Calculated properties

r²SCAN gives orthorhombic Rh2CoZr3 [Cmmm, No. 65] an energy above hull (E_hull) of 42 meV per atom, an E_coh per atom of 6.09 eV atom⁻¹, a total DOS at the Fermi energy of 0.64 per eV per atom, a band-structure Sommerfeld coefficient γ_band of 9.00 mJ/(mol K²) and a crystal density of 8.60 g/cm³.
r2SCAN+rVV10 predicts that orthorhombic PaMnRbS3 [Cmcm, No. 63] has an energy above hull (E_hull) of 15 meV per atom, an E_coh per atom of 4.96 eV atom⁻¹, a total DOS at the Fermi energy of 0.11 per eV per atom, a band-structure Sommerfeld coefficient γ_band of 1.62 mJ/(mol K²), a crystal density of 5.11 g/cm³ and a formation enthalpy with spin-orbit coupling of -1.567 eV atom⁻¹.
r2SCAN+rVV10 gives triclinic RuAg2KBr8 [P-1, No. 2] an energy above hull (E_hull) of 41 meV per atom, an E_coh per atom of 2.76 eV atom⁻¹, a total DOS at the Fermi energy of 0.48 per eV per atom, a band-structure Sommerfeld coefficient γ_band of 13.6 mJ/(mol K²) and a crystal density of 4.92 g/cm³.
r²SCAN predicts that monoclinic PtRh3B2 [Pm, No. 6] has an energy above hull (E_hull) of 18 meV per atom, an E_coh per atom of 6.06 eV atom⁻¹, a total DOS at the Fermi energy of 0.61 per eV per atom, a band-structure Sommerfeld coefficient γ_band of 8.58 mJ/(mol K²), a crystal density of 11.96 g/cm³ and a formation enthalpy with spin-orbit coupling of -0.318 eV atom⁻¹.
r²SCAN predicts that orthorhombic Ga2AuNb3 [Cmmm, No. 65] has an energy above hull (E_hull) of 85 meV per atom, an E_coh per atom of 5.03 eV atom⁻¹, a total DOS at the Fermi energy of 0.39 per eV per atom, a band-structure Sommerfeld coefficient γ_band of 5.46 mJ/(mol K²), a crystal density of 10.18 g/cm³ and a formation enthalpy with spin-orbit coupling of -0.309 eV atom⁻¹.
r²SCAN gives SrNi2SnSb [P4/nmm] an energy above hull (E_hull) of 46 meV per atom, an E_coh per atom of 3.91 eV atom⁻¹, a total DOS at the Fermi energy of 0.53 per eV per atom, a band-structure Sommerfeld coefficient γ_band of 6.20 mJ/(mol K²), a crystal density of 7.23 g/cm³ and a formation enthalpy with spin-orbit coupling of -0.530 eV atom⁻¹.
r²SCAN gives monoclinic Cu2RhNi3 [C2/c, No. 15] an energy above hull (E_hull) of 58 meV per atom, an E_coh per atom of 4.47 eV atom⁻¹, a total DOS at the Fermi energy of 1.00 per eV per atom, a band-structure Sommerfeld coefficient γ_band of 14.16 mJ/(mol K²) and a crystal density of 9.81 g/cm³.
r²SCAN gives La3NiAl [P42/mnm] an energy above hull (E_hull) of 63 meV per atom, an E_coh per atom of 4.27 eV atom⁻¹, a total DOS at the Fermi energy of 0.82 per eV per atom, a band-structure Sommerfeld coefficient γ_band of 9.60 mJ/(mol K²) and a crystal density of 6.13 g/cm³.
r²SCAN predicts that Zr12Co6Sn [Im-3] has an energy above hull (E_hull) of 110 meV per atom, an E_coh per atom of 5.44 eV atom⁻¹, a total DOS at the Fermi energy of 1.11 per eV per atom, a band-structure Sommerfeld coefficient γ_band of 49.6 mJ/(mol K²), a crystal density of 7.11 g/cm³ and a formation enthalpy with spin-orbit coupling of -0.181 eV atom⁻¹.
r²SCAN predicts that BaAgIn [Pnma] has an energy above hull (E_hull) of 46 meV per atom, an E_coh per atom of 2.86 eV atom⁻¹, a total DOS at the Fermi energy of 0.31 per eV per atom, a band-structure Sommerfeld coefficient γ_band of 2.19 mJ/(mol K²) and a crystal density of 6.70 g/cm³.
r²SCAN predicts that La3Ni3In8 [C2/m] has an energy above hull (E_hull) of 75 meV per atom, an E_coh per atom of 3.66 eV atom⁻¹, a total DOS at the Fermi energy of 0.52 per eV per atom, a band-structure Sommerfeld coefficient γ_band of 17.2 mJ/(mol K²) and a crystal density of 7.83 g/cm³.
r²SCAN predicts that NpMoC2 [Pnma] has an energy above hull (E_hull) of 0.0 meV per atom, an E_coh per atom of 6.63 eV atom⁻¹, a total DOS at the Fermi energy of 0.45 per eV per atom, a band-structure Sommerfeld coefficient γ_band of 4.28 mJ/(mol K²), a crystal density of 11.54 g/cm³ and a formation enthalpy with spin-orbit coupling of -0.355 eV atom⁻¹.
r²SCAN predicts that YCo6Si4 [P-6m2] has an energy above hull (E_hull) of 10 meV per atom, an E_coh per atom of 5.16 eV atom⁻¹, a total DOS at the Fermi energy of 0.47 per eV per atom, a band-structure Sommerfeld coefficient γ_band of 12.1 mJ/(mol K²) and a crystal density of 6.93 g/cm³.
r²SCAN predicts that tetragonal Zn2Cu5Ni [P4/mmm, No. 123] has an energy above hull (E_hull) of 23 meV per atom, an E_coh per atom of 3.46 eV atom⁻¹, a total DOS at the Fermi energy of 0.37 per eV per atom, a band-structure Sommerfeld coefficient γ_band of 6.96 mJ/(mol K²) and a crystal density of 8.98 g/cm³.
r²SCAN predicts that hexagonal titanium monotelluride (TiTe) [P63/mmc, No. 194] has an energy above hull (E_hull) of 57 meV per atom, an E_coh per atom of 4.24 eV atom⁻¹, a total DOS at the Fermi energy of 0.48 per eV per atom, a band-structure Sommerfeld coefficient γ_band of 2.26 mJ/(mol K²), a crystal density of 6.29 g/cm³ and a formation enthalpy with spin-orbit coupling of -0.755 eV atom⁻¹.
r²SCAN gives orthorhombic AlPt2La [Pnma, No. 62] an energy above hull (E_hull) of 0.0 meV per atom, an E_coh per atom of 5.95 eV atom⁻¹, a total DOS at the Fermi energy of 0.57 per eV per atom, a band-structure Sommerfeld coefficient γ_band of 5.36 mJ/(mol K²), a crystal density of 11.11 g/cm³ and a formation enthalpy with spin-orbit coupling of -1.195 eV atom⁻¹.
r2SCAN+rVV10 predicts that monoclinic SnIn2BiTe4 [P2/m, No. 10] has an energy above hull (E_hull) of 44 meV per atom, an E_coh per atom of 2.97 eV atom⁻¹, a total DOS at the Fermi energy of 0.38 per eV per atom, a band-structure Sommerfeld coefficient γ_band of 7.20 mJ/(mol K²), a crystal density of 7.03 g/cm³ and a formation enthalpy with spin-orbit coupling of -0.289 eV atom⁻¹.
r²SCAN gives orthorhombic MnCr2C [Cmcm, No. 63] an energy above hull (E_hull) of 92 meV per atom, an E_coh per atom of 4.39 eV atom⁻¹, a total DOS at the Fermi energy of 0.75 per eV per atom, a band-structure Sommerfeld coefficient γ_band of 7.08 mJ/(mol K²) and a crystal density of 6.96 g/cm³.
r²SCAN gives monoclinic Ce5Ge3C [Pm, No. 6] an energy above hull (E_hull) of 38 meV per atom, an E_coh per atom of 5.07 eV atom⁻¹, a total DOS at the Fermi energy of 1.07 per eV per atom, a band-structure Sommerfeld coefficient γ_band of 22.68 mJ/(mol K²) and a crystal density of 7.14 g/cm³.
r²SCAN gives orthorhombic IrCo [Pmma, No. 51] an energy above hull (E_hull) of 39 meV per atom, an E_coh per atom of 5.89 eV atom⁻¹, a total DOS at the Fermi energy of 0.94 per eV per atom, a band-structure Sommerfeld coefficient γ_band of 4.44 mJ/(mol K²), a crystal density of 16.5 g/cm³ and a formation enthalpy with spin-orbit coupling of 0.032 eV atom⁻¹.
r2SCAN+rVV10 predicts that orthorhombic Nb3SiTe6 [Pnma, No. 62] has an energy above hull (E_hull) of 0.0 meV per atom, an E_coh per atom of 4.58 eV atom⁻¹, a total DOS at the Fermi energy of 0.35 per eV per atom, a band-structure Sommerfeld coefficient γ_band of 8.3 mJ/(mol K²), a crystal density of 6.81 g/cm³ and a formation enthalpy with spin-orbit coupling of -0.557 eV atom⁻¹. When it is measured, the density is 6.991 g/cm³ (orthorhombic, single crystal, calculated from X-ray cell).
r²SCAN gives orthorhombic AgLi4Ge [Cmcm, No. 63] an energy above hull (E_hull) of 31 meV per atom, an E_coh per atom of 2.45 eV atom⁻¹, a total DOS at the Fermi energy of 0.30 per eV per atom, a band-structure Sommerfeld coefficient γ_band of 4.26 mJ/(mol K²) and a crystal density of 3.86 g/cm³.
r²SCAN predicts that orthorhombic Ga3Cu2La2 [Cmcm, No. 63] has an energy above hull (E_hull) of 86 meV per atom, an E_coh per atom of 3.95 eV atom⁻¹, a total DOS at the Fermi energy of 0.78 per eV per atom, a band-structure Sommerfeld coefficient γ_band of 12.88 mJ/(mol K²) and a crystal density of 6.95 g/cm³.
r²SCAN predicts that orthorhombic ZnRhY3 [Fmmm, No. 69] has an energy above hull (E_hull) of 46 meV per atom, an E_coh per atom of 4.36 eV atom⁻¹, a total DOS at the Fermi energy of 0.51 per eV per atom, a band-structure Sommerfeld coefficient γ_band of 6.00 mJ/(mol K²) and a crystal density of 6.08 g/cm³.